| formula | space group | method | result |
|---|---|---|---|
| tetragonal BaNi2As2 | I4/mmm | SevenNet-l3i5 (machine-learned potential) | cell volume V (10 atoms) 203.5 Å³; volume per atom 20.35 Å³ |
| ZnSiO3 | Pm-3m | MS-PBEl | cell volume V 43.83 Å³; number of atoms in the cell 5 |
| Au2CdSiSe3Te | Cm | DFT (r2SCAN) | cell volume V (16 atoms) 423.4 Å³ |
| Ti3Au | P4/mmm | DFT (r2SCAN) | cell volume V 68.06 Å³; number of formula units Z 1; volume per atom 17.02 Å³ |
| Pr3Si6N11 | P4bm | DFT (r2SCAN) | cell volume V (Z = 2) 498.8 Å³; volume per atom 12.47 Å³ |
| Ca2MoRuO6 | C2/m | mBEEF | cell volume V (20 atoms) 226.7 Å³ |
| C19H12ClN3O | P-1 | r²SCAN+rVV10 | cell volume V 707.0 Å³; number of formula units Z 2 |
| Ti2Ge | I4/mcm | PET-MAD-S 1.6 (machine-learned potential) | cell volume V (Z = 4) 194.5 Å³; volume per atom 16.21 Å³ |